First-principles data

When La4SbAs2S (space group Imma) is calculated with r2SCAN+rVV10, the states at the Fermi level is 0.29 per eV per atom.

When electron transport in rhombohedral magnesium zinc sulfide (MgZnS$_2$) (space group R3m, rhombohedral) is calculated with r2SCAN + SOC, the Seebeck coefficient at 600 K (doping 1e+18 per cm³) is -395 μV/K, the Seebeck coefficient at 600 K (doping 1e+19 per cm³) is -206 μV/K and the Seebeck coefficient at 600 K (doping 1e+20 per cm³) is -68 μV/K.